tetragonal barium titanium nitride (BaTiN2) in #129; PET-OMAD-S (machine-learned potential); minimum optical phonon frequency ω_min at the Γ point (imaginary modes negative): 107.9 cm-1; linear CTE α_avg (300 K): 8.353 ppm/°C; Grüneisen parameter at 300 K: 1.221; heat capacity at constant pressure (300 K): 80.20 J/(mol K); entropy S at T = 298.15 K: 89.68 J/(mol K)
Nb3V8Mo in P3m1; DFT (r2SCAN); ΔE_hull: 19 meV atom⁻¹; cohesive energy Ec: 5.25 eV per atom; DOS at EF: 0.63 per eV per atom; bare Sommerfeld coefficient: 17.9 mJ/(mol K²); theoretical density: 7.29 g/cc
moganite (O2Si), element: O; r²SCAN, harmonic, at constant volume; harmonic heat capacity CV at 298 K (r2SCAN): 43.8 J/(mol K) [experiment: O2Si (quartz α): heat capacity 44.43 J/(mol K)]
rhombohedral Zr-Pt-Zn compound Zr2Pt2Zn15 in #166; DFT (r2SCAN); ΔE_hull: 38 meV atom⁻¹; cohesive energy Ec: 2.67 eV per atom; DOS at EF: 0.30 per eV per atom; bare Sommerfeld coefficient: 13.3 mJ/(mol K²); theoretical density: 9.16 g/cc; formation energy per atom including spin-orbit coupling: -0.302 eV per atom